Computed values

r²SCAN+rVV10 gives tin selenide (SnSe) (I4/m, #87) (calculated at 300 K) a median v_g of heat-carrying phonons along the direction of lowest κ of 1.0 km s⁻¹ and a median relaxation time τ of the heat carriers in the most thermally resistive direction of 9.7 ps.
r²SCAN+rVV10 predicts that ordered CdSnSb1.5As0.5 (C2, #5) has an elastic shear modulus of 21.1 GPa, an E of 55.1 GPa, a Poisson's ratio of 0.31, a ρ_calc of 5.73 g/cm3, a bulk modulus of elasticity of 47.6 GPa and a universal anisotropy factor A_U of 0.71.
PET-OMat-S (machine-learned potential) gives yttrium vanadium oxide (YV2O6) (P-31m, #162) a mean atomic volume of 11.9 Å³ per atom.
r²SCAN with HSE06 band edges predicts that a Hf self-interstitial (Hf_i) in hafnium tin oxide (HfSnO4) (Cmmm, #65) (remark: further charges may be stable) has an E(+2/+4) - E_VBM of 2.65 eV and an E_CBM - E(+2/+4) of 1.47 eV.
r2SCAN meta-GGA predicts that RbCsAu4P2 (I-4m2) has a mean atomic volume of 32.9 Å³ per atom.
r2SCAN meta-GGA predicts that sodium magnesium aluminum arsenide (Na4MgAlAs3) (P21/c, #14) has a mean atomic volume of 21.7 Å³ per atom.
PBE0 predicts that a pair made of a substitutional La impurity at the Hf site and a substitutional C impurity at the O site (La_Hf–C_O) in m-HfO2 has a binding energy of the complex (isolated defects minus complex) for C_O[+4] + La_Hf[−1] → (C_O–La_Hf)[+3] of 1.77 eV, a binding energy of the complex (isolated defects minus complex) for C_O[+3] + La_Hf[−1] → (C_O–La_Hf)[+2] of 1.35 eV, a binding energy of the complex (isolated defects minus complex) for C_O[+1] + La_Hf[−1] → (C_O–La_Hf)[0] of 0.95 eV, a binding energy of the complex (isolated defects minus complex) for C_O[0] + La_Hf[−1] → (C_O–La_Hf)[−1] of 0.82 eV, a binding energy of the complex (isolated defects minus complex) for C_O[−1] + La_Hf[−1] → (C_O–La_Hf)[−2] of -0.01 eV and a binding energy of the complex (isolated defects minus complex) for C_O[−2] + La_Hf[−1] → (C_O–La_Hf)[−3] of -0.92 eV.
r2SCAN meta-GGA gives tantalum arsenide (TaAs) (P-6m2, #187) a reflectance at 450 nm of 45 %, a reflectance at 550 nm of 49 %, a reflectance at 633 nm of 51 % and a reflectance at 650 nm of 51 %.
r2SCAN meta-GGA gives intermetallic YPtAl4 (Cmcm, #63) an absorption cross section per particle volume (C_abs/V) for a small sphere immersed in water, 400 to 700 nm of 13 μm²/μm³ and an absorption cross section per particle volume (C_abs/V) for a small sphere immersed in water, 700 to 1350 nm of 4.5 μm²/μm³.
r2SCAN meta-GGA predicts that Sc5Ni4Ga (P4/mmm) has a lightness (L*) of 69, a redness (a*) of 1, a CIELAB b* (+ yellow, − blue) of 0.00 and a C* (CIELAB color) of 1.
r²SCAN+rVV10 gives Ba2MnHfSe5 (Cmc21) (at 600 K) a median v_g (heat carriers, highest-κ direction) of 1.4 km s⁻¹ and a median τ of heat-carrying phonons along the κ_max direction of 4.1 ps.
r2SCAN meta-GGA gives Nd3AgSiS7 (P63, #173) a conduction-band effective mass of 0.99 mₑ.
r²SCAN+rVV10 and r²SCAN gives GeSbF5 (P1, #1) a hole Fröhlich coupling constant of 10.3 and an average LO phonon energy of 46 meV.
r2SCAN meta-GGA gives intermetallic Zr4W3Re9 (Pm-3m, #221) an elastic shear modulus of 134 GPa and an E of 346 GPa.
HSE06 hybrid DFT predicts that hafnium zirconium nitride (Hf3ZrN3) (R3m, #160) has a mean atomic volume of 13.4 Å³ per atom.
r2SCAN meta-GGA predicts that rubidium copper chromium sulfide (Rb2Cu2CrS4) (P42/mcm, #132) has a m* of holes parallel to the (001) plane of 0.85 mₑ and a c-axis hole effective mass of 6.8 mₑ.